First-principles data

r2SCAN+U gives Tl3CaCu2F9 [C2] a calculated least direct gap of 2.74 eV and a calculated band gap with spin-orbit coupling of 2.71 eV.

r²SCAN predicts that a neutral S vacancy in Cu2ZnSiS4 [Pc] (S-rich) has a formation energy of 3.13 eV.

PBEsol gives RhMn3Ag2 [Pm] a lattice constant a of 4.631 Å, a lattice constant b of 4.509 Å, a lattice constant c of 4.767 Å, a density of 9.220 g/cm³, a mean distance to the nearest neighbour of 2.644 Å and a β of the conventional cell of 119.0 °.

r2SCAN with HSE06 band edges predicts that Mg on Sc's site in delafossite AgScO2 [R-3m] (in equilibrium with the phases into which the crystal would decompose) has a formation energy with Fermi level at valence band top (charge 0) of 1.42 eV and a formation energy with Fermi level at valence band top (charge -1) of 1.49 eV.

r²SCAN gives tetragonal SrZn<sub>2</sub>Al<sub>6</sub> [P4/mmm] a colour CIELAB (L*) of 91, a colour CIELAB (a*) of -1, a colour CIELAB (b*) of 0.00 and a colour CIELAB (C*) of 1.

r²SCAN predicts that KCsMg2As2 [P4mm] has a volume of 29.5 Å³ per atom.

HSE06 + SOC gives the interface of Al<sub>0.5</sub>Ga<sub>0.5</sub>As<sub>0.625</sub>Sb<sub>0.375</sub> with In<sub>x</sub>Ga<sub>1−x</sub>As (x = 0.25) on In<sub>0.5625</sub>Al<sub>0.4375</sub>P(001) an electron barrier from the first layer into the second of -0.643 eV, a hole barrier from the first layer into the second of 0.179 eV, a calculated first layer's gap of 1.381 eV and a calculated second layer's gap of 0.917 eV.

r2SCAN + SOC gives mobile holes (h⁺) in SiS2-type BeCl<sub>2</sub> a Seebeck coefficient at 600 K (doping 1e+18 per cm³) of 778 μV/K, a Seebeck coefficient at 600 K (doping 1e+19 per cm³) of 579 μV/K, a Seebeck coefficient at 600 K (doping 1e+20 per cm³) of 381 μV/K and a Seebeck coefficient at 600 K (doping 1e+21 per cm³) of 186 μV/K.

SevenNet-l3i5 (machine-learned potential) predicts that hexagonal BaZrAs<sub>2</sub> [P6<sub>3</sub>/mmc] has a lowest optical phonon at the zone centre (negative if imaginary) of 48.87 cm⁻¹.

G0W0+BSE predicts that hexagonal SrCaNI [P6<sub>3</sub>mc] has a binding energy of the lowest direct exciton of 0.550 eV, an energy of the lowest bright exciton of 3.088 eV and a refractive index at 589 nm with excitons of 2.432.

r2SCAN+rVV10 predicts that orthorhombic In<sub>3</sub>Al<sub>7</sub>Sb<sub>10</sub> [C222] has a formation energy of -0.23 eV per atom.

r2SCAN shifted to the HSE06 gap predicts that LaC2IO6 [C2/c] has a refractive index at long wavelengths of 1.84, an electronic permittivity of 3.40, a refractive index at 589 nm of 1.88, a birefringence at long wavelengths of 0.316, a birefringence at 589 nm of 0.354 and a Abbe number of 30.

r²SCAN gives the (001) surface of HoCoGe2 [Cmcm] (ending in HoCoGe2 over HoCoGe2) a surface energy of 1.22 J/m².

r²SCAN gives double perovskite NaCa<sub>2</sub>IO<sub>6</sub> a bulk modulus of 88 GPa.

r²SCAN predicts that monoclinic TiMo<sub>3</sub>Al<sub>8</sub> [Pm] has a density of 4.900 g/cm³, a mean distance to the nearest neighbour of 2.672 Å, a lattice constant a of 6.866 Å, a lattice constant b of 2.801 Å, a lattice constant c of 9.723 Å and a β of the conventional cell of 91.97 °.

r2SCAN shifted to the HSE06 gap gives orthorhombic Ag<sub>3</sub>VO<sub>4</sub> [Pmn2<sub>1</sub>] a calculated onset above band gap of 0.62 eV, an onset of direct absorption at 10 per μm of 3.75 eV, a direct absorption at 589 nm of 0.00 per μm and an efficiency of an ideal solar cell 0.5 μm thick by direct absorption of 6.6 %.

r2SCAN+U predicts that monoclinic Cs<sub>2</sub>PuCl<sub>4</sub>F<sub>2</sub> [C2/m] has a site moments (Pu) of 3.47 μB.

r2SCAN+rVV10 with HSE06 band edges gives the Fm-3m SrCl<sub>2</sub>(110)/C2/c PrNbO<sub>4</sub>(110) heterointerface (remark: 4f levels left out) a valence offset (film less substrate) of -0.28 eV and a conduction offset (film less substrate) of 1.13 eV.

r2SCAN+D3(BJ)+SOC predicts that tetragonal Hg<sub>3</sub>ZnTe<sub>4</sub> [I-42m] has a formation energy of -0.28 eV per atom.

Boltzmann equation in r2SCAN+rVV10 gives Mg2CdSe3 [Cc] a ratio of the best direction's lattice thermal conductivity to the worst's at 300 K by the Boltzmann equation in r2SCAN of 1.16, a lattice thermal conductivity in its worst direction at 300 K by the Boltzmann equation in r2SCAN of 4.95 W/(m K), a mean width of the phonons, as a share of their frequency, at 300 K by the Boltzmann equation in r2SCAN of 1.00 % and a mean lattice thermal conductivity in r2SCAN with dispersion forces at 300 K of 5.3 W/(m K).

r²SCAN gives orthorhombic Sr<sub>3</sub>Pd<sub>4</sub>Si<sub>4</sub> [Immm] a formation energy of -0.77 eV per atom.

r2SCAN+rVV10 predicts that half-Heusler GdPtBi has an absorption of a small sphere in water (400 to 700 nm) of 12 μm²/μm³ and an absorption of a small sphere in water (700 to 1350 nm) of 2.5 μm²/μm³.

r2SCAN+U gives Mn2ScO4 [Imma] an energy above hull of 36 meV/atom and a density of 4.41 g/cm³.

r²SCAN gives orthorhombic Sc<sub>2</sub>SnSe<sub>4</sub> [Cmcm] a calculated band gap of 0.71 eV.